Simulation summary

CaMgZn17 (space group #160) / r2SCAN / formation enthalpy: -0.11 eV/atom
B20 cobalt monosilicide (space group #198) / r2SCAN / formation enthalpy: -0.47 eV/atom; vs observed: formation enthalpy = -100 kJ/mol (298 K)
Ni2AsTe2 (space group #194) / r²SCAN+rVV10 / formation enthalpy: -0.26 eV/atom
TmCrGe (space group Pnma) / r2SCAN / formation enthalpy: -0.65 eV/atom
BeAg2SnS4 (space group #121) / SCAN (remark: doubtful: it includes the strain energy of another functional's geometry) / formation enthalpy: -0.52 eV/atom
Mn2Al9 (space group #63) / r2SCAN / formation enthalpy: -0.15 eV/atom
AgZn2IrO4 (space group #164) / r2SCAN / formation enthalpy: -1.05 eV/atom
AlPSe4 (space group #23) / r²SCAN+rVV10 / formation enthalpy: -0.45 eV/atom